Simulation summary

## tetragonal ZnPt$_{6}$Y in P4/mmm, tetragonal
r2SCAN results
formation energy relative to the convex hull: 5 meV/atom
energy of cohesion: 5.67 eV per atom
DOS at E$_{F}$: 0.79 per eV per atom
bare Sommerfeld coefficient: 14.96 mJ/(mol K²)
calculated density: 17.2 g/cm3
ΔE$_{f}$ with SOC: -0.672 eV per atom

## PdSn3
r2SCAN results
volume change on formation from the elements: -5.93 %
enthalpy of formation from the elements: -116.0 kJ/mol
energy above the convex hull of competing phases: 5.6 kJ/mol
E: 82.8 GPa
B: 73 GPa
isotropic shear modulus G: 32 GPa